Simulation summary

According to r2SCAN with HSE06 band edges, interstitial H in In2MoO6 (space group P42/mnm) (in the growth that favours it most) (remark: further charges may be stable; Its formation energy is below zero at every Fermi level, so either the crystal takes up this defect in bulk, or a competing phase that would limit it isn't listed) has a defect formation enthalpy with the Fermi energy at midgap of -1.32 eV.
According to HSE06, BGa3N2P2 (space group P-4m2) (remark: doubtful: it includes the strain energy of another functional's geometry) has a heat of formation of -0.3 eV atom⁻¹.
According to r²SCAN, AlMg2 (space group C2/m) has a heat of formation of 0.0 eV atom⁻¹.
According to HSE06, AlIn2N4Sc (space group C2/m) has a calculated minimum direct band gap of 3.103 eV.
At the r²SCAN level, Ca4FeSn8 (space group Pmm2) shows an electric field gradient V_zz at Fe of 1.75 ×10²¹ V/m² and an asymmetry parameter η of the Fe EFG tensor of 0.01.
According to HSE12, a (1 1 0)-oriented surface of CCuHf3 (space group Cmcm) (12.6 Å thick film) has a mean density of states in a window of roughly ±0.2 eV centred on E_F of 0.352 states/eV per atom.
At the r²SCAN level, CuMg14AlO16 (space group Pmmm) shows a maximum polar LO phonon wavenumber of 775 cm-1.
At the r2SCAN+rVV10 level, AsPSr2Zn (space group Cmc21) shows a closest Zn–P contact distance of 2.47 angstrom, a closest Zn–As contact distance of 2.70 angstrom and a closest Sr–P contact distance of 2.95 angstrom.
According to HSE06, a (1 0 0)-oriented surface of CoIr3 (space group I4/mmm) (5.6 Å thick film) has a net magnetization of 0.7 μB/atom.
At the r2SCAN+rVV10 with HSE06 band edges level, H in an interstitial position in cesium peroxide (space group Immm) (remark: further charges may be stable) shows an acceptor level (1-/0) above E_v of 1.08 eV and an acceptor level (1-/0) below E_c of 2.14 eV.
At the r²SCAN level, stillwellite-type strontium borophosphate (remark: signs depend on the cell's orientation) shows a piezoelectric coefficient e11 of 0.21 C m⁻² and a piezoelectric coefficient e14 of -0.09 C m⁻².
At the r²SCAN level, L12 NbRu3 (space group Pm-3m) ((111) plane strained biaxially by -0.8%) shows a mean density of states in a window of roughly ±0.2 eV centred on E_F of 1.017 states/eV per atom, an average band velocity magnitude at E_F of 5.210 10⁵ m/s, an E_strained − E_unstrained of 3.528 meV atom⁻¹ and an avg. in-plane stress (+ = tension) of -5.003 GPa.
According to r2SCAN+rVV10, melt-quenched amorphous Se63As18Sb11Sn8 (remark: a learned potential made the glass) has an ε_static of 18.2.
According to r2SCAN+rVV10, the 119Sn Mössbauer effect in Cs4Se6SiSn (space group Cm) has a Sn Mössbauer isomer shift with respect to CaSnO3 or SnO2 of 1.49 mm/s, a tin quadrupole splitting Δ of 1.13 mm/s, an electric field gradient V_zz at Sn of -12.3 ×10²¹ V/m² and an asymmetry parameter η of the Sn EFG tensor of 0.83.
At the r2SCAN+SOC level, Bi2FO4Y (space group P4/mmm) shows an undoped conductivity σ along lattice vector a divided by scattering time τ at 900 K of 0.00058 ×10¹⁸ per Ω m s and an undoped electrical conductivity over relaxation time along the c axis at 900 K of 0.00063 ×10¹⁸ per Ω m s.
According to HSE06, H in an interstitial position paired with a F-on-O substitution in hafnium oxide (space group Pca21) has a transition level (0/2+) above E_v of 3.82 eV, a transition level (0/2+) below E_c of 2.27 eV, a transition level (2-/0) above E_v of 5.34 eV and a transition level (2-/0) below E_c of 0.75 eV.
At the PBEsol level, Si2SnGe (space group P-4m2) (2 + 2 superlattice) shows an isotropic shear modulus μ (Hill approximation) of 45.42 GPa, an isotropic Young's modulus in the Voigt–Reuss–Hill (VRH) scheme of 112.0 GPa, a VRH Poisson's ratio of 0.233, a Vickers hardness (empirical model) of 6.858 GPa, a speed of sound (longitudinal, polycrystalline) of 5.521 km/s and a speed of sound (shear waves, polycrystal) of 3.257 km/s.
At the HSE06 level, C6H3N3O2S (space group P21/c) shows a calculated electronic band gap of 3.0 eV.
According to r²SCAN, Al4IrPd3 (space group R3) has an elastic tensor component C15 of 4.9 GPa.
At the r²SCAN level, InAlN2 (space group R-3m) (+3.6% biaxial strain in the (0001) plane) shows a lattice strain Δd/d_0 of the (0001) planes of -1.302 %.
At the r²SCAN level, AlN5Sc2Y2 (space group R3m) (ε_[1-100] = +2%, uniaxial) shows a frequency of the lowest Γ-point optical mode (negative values denote imaginary frequencies) of 100.4 cm-1.
At the r2SCAN+rVV10 level, Ag2BaBr9Cs3 (space group P-3m1) shows a plasma energy ħω_p of 1.01 eV, a Fermi-surface rms average of v_F of 2.15 ×10⁵ m/s, a λ × ρ_0 of 115 ×10⁻¹⁶ Ω m², a lowest plasma frequency ω_p of 0.81 eV, a maximum Drude plasma frequency of 1.10 eV and a ρλ product along the best axis of 104 ×10⁻¹⁶ Ω m².
According to r2SCAN+SOC, hole carriers in BiLuO3 (space group C2/c) (remark: The holes are so heavy that they may hop rather than move in bands, which the calculation assumes) has a thermoelectric power at 600 K and a carrier density of 1e+18 cm⁻³ of 831 μV K⁻¹, a thermoelectric power at 600 K and a carrier density of 1e+19 cm⁻³ of 632 μV K⁻¹, a thermoelectric power at 600 K and a carrier density of 1e+20 cm⁻³ of 434 μV K⁻¹ and a thermoelectric power at 600 K and a carrier density of 1e+21 cm⁻³ of 234 μV K⁻¹.
At the r²SCAN level, AgPd4Sn (space group C2/m) (remark: metallic, and in good metals electrons carry most of the heat) shows a B/G ratio of 3.89, a longitudinal sound velocity of 4.30 km/s, a transverse elastic wave velocity v_t of 1.88 km/s, an average elastic wave velocity v_m of 2.12 km/s, a θ_Debye of 251 K and a minimum lattice thermal conductivity of 0.71 W m-1 K-1.